DFT results

## monoclinic C7H6N2S2 [No. 14]
r²SCAN+rVV10 shifted to the HSE06 gap results
index of refraction at 23° to the a-axis for a wavelength of 589 nm: 1.92
principal refractive index at 589 nm (axis inclined 44° to c): 2.15
b-axis refractive index at 589 nm: 2.22

## orthorhombic Hg(HF2)2 [No. 70]
r²SCAN shifted to the HSE06 gap results
refractive index na at 589 nm: 1.59
b-axis refractive index at 589 nm: 1.58
nc(589 nm): 1.53

## tetragonal LaPuCd2As2O2 [No. 99]
r²SCAN shifted to the HSE06 gap results
ordinary index no at 589 nm (E ⊥ c): 3.43
nc(589 nm): 3.40

## C9H7I2Mo [P-1]
r²SCAN+rVV10 shifted to the HSE06 gap results
index of refraction at 35° to the a-axis for a wavelength of 589 nm: 2.15
principal refractive index at 589 nm (47° from b): 2.17
principal refractive index at 589 nm (axis inclined 50° to c): 2.39

## triclinic Cs4PoO4 [No. 2]
r²SCAN+rVV10 shifted to the HSE06 gap results
principal refractive index at 589 nm (axis inclined 52° to c): 1.94
index of refraction at 55° to the a-axis for a wavelength of 589 nm: 2.00
principal refractive index at 589 nm (30° from b): 2.04

## C30H40N2O2S4 [P-1]
r²SCAN+rVV10 shifted to the HSE06 gap results
principal refractive index at 589 nm (24° from b): 0.00
principal refractive index at 589 nm (axis inclined 42° to c): 1.60
index of refraction at 28° to the a-axis for a wavelength of 589 nm: 2.05

## monoclinic K4CdZnGe2 [No. 12]
r²SCAN shifted to the HSE06 gap results
b-axis refractive index at 589 nm: 3.70
index of refraction at 29° to the a-axis for a wavelength of 589 nm: 4.95
principal refractive index at 589 nm (axis inclined 30° to c): 5.03

## monoclinic CoSnS [No. 14]
r²SCAN shifted to the HSE06 gap results
n(589 nm) for E ⊥ bc: 4.34
b-axis refractive index at 589 nm: 4.24
nc(589 nm): 4.44

## Rb3BO3 [P21/c]
r²SCAN shifted to the HSE06 gap results
refractive index n for 589 nm light polarised almost normal to the a–b plane: 1.61
b-axis refractive index at 589 nm: 1.63
index of refraction at 3° to the a-axis for a wavelength of 589 nm: 1.64

## Na3SrEu2BiSb2 [Amm2]
r²SCAN+rVV10 shifted to the HSE06 gap results
refractive index na at 589 nm: 3.00
b-axis refractive index at 589 nm: 3.36
nc(589 nm): 3.14

## orthorhombic Y2NpO6 [No. 71]
r²SCAN shifted to the HSE06 gap results
refractive index na at 589 nm: 2.90
b-axis refractive index at 589 nm: 2.39
nc(589 nm): 2.43

## monoclinic Li5AmO5 [No. 12]
r²SCAN shifted to the HSE06 gap results
principal refractive index at 589 nm (22° from b): 1.93
index of refraction at 37° to the a-axis for a wavelength of 589 nm: 1.94
principal refractive index at 589 nm (axis inclined 50° to c): 1.99

## monoclinic Mn5TiO12 [No. 12]
r²SCAN+U+rVV10 shifted to the HSE06 gap results
refractive index at 589 nm normal to the ab plane: 2.18
b-axis refractive index at 589 nm: 2.77
refractive index na at 589 nm: 2.77

## SnGeS2 [Pm]
r²SCAN+rVV10 shifted to the HSE06 gap results
index of refraction at 3° to the a-axis for a wavelength of 589 nm: 3.76
refractive index n for 589 nm light polarised almost normal to the a–b plane: 4.22
b-axis refractive index at 589 nm: 4.85

## CuPaBO5 [C2/c]
r²SCAN shifted to the HSE06 gap results
index of refraction at 8° to the a-axis for a wavelength of 589 nm: 2.02
refractive index n for 589 nm light polarised almost normal to the a–b plane: 2.13
b-axis refractive index at 589 nm: 2.16

## rhombohedral rubidium hexafluorobismuthate (RbBiF6) [No. 148]
r²SCAN shifted to the HSE06 gap results
ordinary index no at 589 nm (E ⊥ c): 1.53
nc(589 nm): 1.55

## orthorhombic Cs2CuNbSe4 [No. 70]
r²SCAN+rVV10 shifted to the HSE06 gap results
refractive index na at 589 nm: 2.64
b-axis refractive index at 589 nm: 2.40
nc(589 nm): 2.36

## tetragonal SbCl4F [No. 82]
r²SCAN+rVV10 shifted to the HSE06 gap results
ordinary index no at 589 nm (E ⊥ c): 1.78
nc(589 nm): 1.91

## rhombohedral Rb2ICl [No. 166]
r²SCAN+rVV10 shifted to the HSE06 gap results
ordinary index no at 589 nm (E ⊥ c): 1.67
nc(589 nm): 1.68

## monoclinic Rb2CeSe3 [No. 12]
r²SCAN+rVV10 shifted to the HSE06 gap results
refractive index at 589 nm normal to the ab plane: 2.73
refractive index na at 589 nm: 3.75
b-axis refractive index at 589 nm: 3.78

## Tl2WI2Cl4 [C2/m]
r²SCAN+U+rVV10 shifted to the HSE06 gap results
n(589 nm) for E ⊥ bc: 2.37
b-axis refractive index at 589 nm: 2.47
nc(589 nm): 2.49

## Cs3Pb2Br3Cl4 [Immm]
r²SCAN+rVV10 shifted to the HSE06 gap results
refractive index na at 589 nm: 1.95
b-axis refractive index at 589 nm: 2.10
nc(589 nm): 1.94

## orthorhombic Bi(SH)S [No. 62]
r²SCAN shifted to the HSE06 gap+SOC results
refractive index na at 589 nm: 3.34
b-axis refractive index at 589 nm: 4.14
nc(589 nm): 3.66

## BaCaTe2 [I41/amd]
r²SCAN+rVV10 shifted to the HSE06 gap results
ordinary index no at 589 nm (E ⊥ c): 2.58
nc(589 nm): 2.59

## monoclinic C10H16BrCuN4S2 [No. 15]
r²SCAN+rVV10 shifted to the HSE06 gap results
refractive index at 589 nm nearly parallel to a*: 1.75
b-axis refractive index at 589 nm: 1.80
principal refractive index at 589 nm (axis inclined 8° to c): 1.89

## TlAgSr2Br6 [R3]
r²SCAN+rVV10 shifted to the HSE06 gap results
ordinary index no at 589 nm (E ⊥ c): 1.92
nc(589 nm): 1.90

## triclinic HgUI6 [No. 2]
r²SCAN+rVV10 shifted to the HSE06 gap results
index of refraction at 58° to the a-axis for a wavelength of 589 nm: 2.21
principal refractive index at 589 nm (axis inclined 31° to c): 2.36
index of refraction at 44° to the a-axis for a wavelength of 589 nm: 2.55

## RbHgAsCl6 [P312]
r²SCAN+rVV10 shifted to the HSE06 gap results
ordinary index no at 589 nm (E ⊥ c): 2.00
nc(589 nm): 1.97

## Na2Ca(SO4)2 [C2/c]
r²SCAN shifted to the HSE06 gap results
refractive index n for 589 nm light polarised almost normal to the a–b plane: 1.56
index of refraction at 6° to the a-axis for a wavelength of 589 nm: 1.58
b-axis refractive index at 589 nm: 1.59
expt.: refractive index = 1.535 (glauberite, single crystal, at 589 nm, optically anisotropic)

## trigonal CdInAlCl6 [No. 149]
r²SCAN+rVV10 shifted to the HSE06 gap results
ordinary index no at 589 nm (E ⊥ c): 1.90
nc(589 nm): 1.91

## orthorhombic bismuth(III) fluoride (BiF3) [No. 63]
r²SCAN shifted to the HSE06 gap results
refractive index na at 589 nm: 1.88
b-axis refractive index at 589 nm: 1.84
nc(589 nm): 1.86
expt.: BiF3 (cubic, Fm-3m): refractive index = 1.74 (at 589 nm); BiF3 (phase not stated): refractive index = 1.74 (at 589 nm)

## tetragonal Rb2KMnF6 [No. 87]
r²SCAN+U shifted to the HSE06 gap results
ordinary index no at 589 nm (E ⊥ c): 1.48
nc(589 nm): 1.43